Formula & Symmetry & Theory & Result \\
\hline
cubic Cs3Sb & Fm-3m & r²SCAN+rVV10 & conventional cell volume (16 atoms) 749.6 Å³ \\
orthorhombic InNa$_{2}$I$_{3}$ & Immm, orthorhombic & PET-MAD-S 1.6 (machine-learned potential) & conventional cell volume (Z = 2) 433.0 Å³ \\
cubic Ba$_{3}$SiO$_{5}$ & P$\bar{4}$3m, cubic & r2SCAN meta-GGA & conventional cell volume 165.4 Å³; number of atoms in the cell 9 \\
hexagonal ordered Sn$_{0.5}$Si$_{0.5}$O$_{2}$ & P$\bar{6}$m2, hexagonal & MACE-MPA-0 (machine-learned potential) & conventional cell volume 274.5 Å³; number of atoms in the cell 12; volume per atom 22.87 Å³ \\
tetragonal InBa$_{2}$Na$_{2}$ & P4/mbm, tetragonal & r2SCAN meta-GGA & conventional cell volume 405.4 Å³; number of atoms in the cell 10; volume per atom 40.54 Å³ \\
orthorhombic Ga$_{3}$Y$_{2}$ & Cmcm, orthorhombic & r2SCAN meta-GGA & conventional cell volume 442.2 Å³; number of atoms in the cell 20 \\
tetragonal Ni$_{2}$Y$_{5}$CaN$_{6}$ & P4mm, tetragonal & DFT (PBEsol) & conventional cell volume 198.0 Å³; number of atoms in the cell 14; volume per atom 14.14 Å³ \\
L12 Pt$_{3}$Lu & Pm$\bar{3}$m, cubic & RPBE & conventional cell volume 69.64 Å³; number of atoms in the cell 4 \\
CuGaBr4 & C2 & DFT (PBEsol) & conventional cell volume 347.6 Å³; number of formula units Z 2 \\
rhombohedral SnNiO$_{3}$ & R$\bar{3}$, rhombohedral & B3LYP & conventional cell volume (hexagonal axes) 343.2 Å³; number of formula units Z 6 \\
monoclinic ordered W$_{0.5}$Mo$_{0.5}$Si$_{2}$ & C2/m, monoclinic & DFT (PBE) & conventional cell volume 163.3 Å³; number of atoms in the cell 12; volume per atom 13.61 Å³ \\
monoclinic ordered AlP$_{0.5}$Sb$_{0.5}$ & Cm, monoclinic & DFT (PBEsol) & conventional cell volume 390.4 Å³; number of atoms in the cell 16 \\